First-principles data

Calculations on rhombohedral Y2S3 (diyttrium trisulfide) [R-3c] (carriers: electrons, per-atom: 0.1) with r2SCAN yield a r2SCAN superconducting transition temperature at a doping of 0.1 electrons per atom of 6.7 K, a superconducting critical temperature Tc at an electron doping of 0.1 per atom (anisotropic theory, r2SCAN) of 7.4 K, a λ (r2SCAN, electron doping of 0.1 e/atom) of 0.72 and a logarithmic moment ω_log of the r2SCAN Eliashberg spectral function at a doping level of 0.1 e⁻/atom of 16.4 meV.